Computed values

r2SCAN meta-GGA run on monoclinic CaGa₄O₇ (space group C2/c, No. 15) finished: average QTAIM charge of Ca = 1.64 e, average QTAIM charge of Ga = 1.95 e, average QTAIM charge of O = -1.35 e
r2SCAN meta-GGA run on Gd2Co12P7 (space group P-6) finished: average QTAIM charge of Gd = 1.55 e, average QTAIM charge of Co = 0.14 e, average QTAIM charge of P = -0.69 e
r2SCAN meta-GGA run on cubic Y₃Ga₅S₁₂ (space group Ia3̄d, No. 230) finished: average QTAIM charge of Y = 2.08 e, average QTAIM charge of Ga = 1.37 e, average QTAIM charge of S = -1.09 e
r2SCAN meta-GGA run on rhombohedral ordered ZnSe₀.₅S₀.₅ (space group R3m, No. 160) finished: average QTAIM charge of Zn = 0.90 e, average QTAIM charge of Se = -0.84 e, average QTAIM charge of S = -0.96 e
r2SCAN meta-GGA run on Y3Cu3Si (space group C2/m) finished: average QTAIM charge of Y = 1.57 e, average QTAIM charge of Cu = -1.19 e, average QTAIM charge of Si = -1.12 e
r2SCAN+U+rVV10 run on TlNiAsBr6 (space group P312) finished: average QTAIM charge of Tl = 0.72 e, average QTAIM charge of Ni = 1.03 e, average QTAIM charge of As = 1.06 e, average QTAIM charge of Br = -0.47 e
r2SCAN meta-GGA run on tetragonal Sc₂Ni₃RhSi₄ (space group P4̄m2, No. 115) finished: average QTAIM charge of Sc = 1.64 e, average QTAIM charge of Ni = -0.98 e, average QTAIM charge of Rh = -1.33 e, average QTAIM charge of Si = 0.25 e
r2SCAN meta-GGA run on rhombohedral Sc₂AuAl₃ (space group R3̄m, No. 166) finished: average QTAIM charge of Sc = 1.43 e, average QTAIM charge of Au = -3.01 e, average QTAIM charge of Al = 0.05 e
r2SCAN+rVV10 run on orthorhombic C₆H₁₂Cl₄Hg₂N₄ (space group Fddd, No. 70) finished: average QTAIM charge of Hg = 0.90 e, average QTAIM charge of C = 0.60 e, average QTAIM charge of N = -1.05 e, average QTAIM charge of H = 0.07 e, average QTAIM charge of Cl = -0.52 e
r2SCAN meta-GGA run on rhombohedral K₄MgU₃N₈ (space group R3̄m, No. 166) finished: average QTAIM charge of K = 0.78 e, average QTAIM charge of Mg = 1.73 e, average QTAIM charge of U = 2.48 e, average QTAIM charge of N = -1.54 e
r2SCAN meta-GGA run on cubic CaMg₂ (space group Fd3̄m, No. 227) finished: average QTAIM charge of Ca = 1.25 e, average QTAIM charge of Mg = -0.63 e
r2SCAN meta-GGA run on orthorhombic Fe₈RhS₈ (space group Fmmm, No. 69) finished: average QTAIM charge of Fe = 0.85 e, average QTAIM charge of Rh = 0.48 e, average QTAIM charge of S = -0.91 e